Computed values

* triclinic C12H16Cl2AgN4O8 in P-1, No. 2: SCAN+rVV10 volume of the unit cell (43 atoms) 406.3 Å³
* Li2SiO3 in Cmc21: MACE-MPA-0 (machine-learned potential) volume of the unit cell 245.8 Å³, number of formula units Z 4, volume per atom 10.24 Å³
* Cd<sub>3</sub>AlMg<sub>3</sub> in Cm: LDA volume of the unit cell 275.4 Å³, number of formula units Z 2, volume per atom 19.67 Å³
* TaYON<sub>2</sub> in Cc: HSE06 volume of the unit cell (20 atoms) 251.8 Å³, volume per atom 12.59 Å³
* SrLu2O4 in Fd-3m: PET-OMat-S+D3(BJ) (machine-learned potential) volume of the unit cell 874.6 Å³, number of formula units Z 8
* Ca4Co in Pm-3m: PBEsol volume of the unit cell (5 atoms) 161.3 Å³, volume per atom 32.25 Å³
* CdNa<sub>2</sub>TeS in P3m1: r2SCAN volume of the unit cell (5 atoms) 131.8 Å³
* ZnCu<sub>2</sub>Pd<sub>2</sub> in I4/mmm: HSE06 volume of the unit cell (Z = 2) 134.5 Å³, volume per atom 13.45 Å³
* ZnMgCu<sub>7</sub>Ca<sub>3</sub> in R-3m: PET-OMAD-S (machine-learned potential) volume of the unit cell (hexagonal axes, Z = 6) 1191 Å³, volume per atom 16.55 Å³
* GaAl<sub>3</sub>Si<sub>2</sub>O<sub>10</sub> in Pnn2: r2SCAN+rVV10 volume of the unit cell 347.1 Å³, number of formula units Z 2
* NbV<sub>2</sub>B<sub>4</sub> in Immm: PBEsol volume of the unit cell 126.0 Å³, number of formula units Z 2
* NbNa<sub>7</sub>O<sub>6</sub> in R3: r2SCAN+D3(BJ)-ATM volume of the unit cell (hexagonal axes) 536.2 Å³, number of atoms in the cell 42, volume per atom 12.77 Å³
* CuBTe<sub>2</sub> in I-42d: HSE06+D3 volume of the unit cell (Z = 4) 331.4 Å³
* In<sub>2</sub>AsSb in I-42d: PET-OMAD-S (machine-learned potential) volume of the unit cell (16 atoms) 500.4 Å³
* GaCuNa<sub>2</sub>F<sub>6</sub> in C2/m: PBEsol volume of the unit cell (20 atoms) 283.9 Å³, volume per atom 14.20 Å³
* LiTi2VN4 in I-4m2: r2SCAN volume of the unit cell (Z = 2) 142.4 Å³